Calculated properties

According to r2SCAN, CaGa₁₀O₁₆ in R3m, No. 160 has a V/N of 10.8 A^3/atom.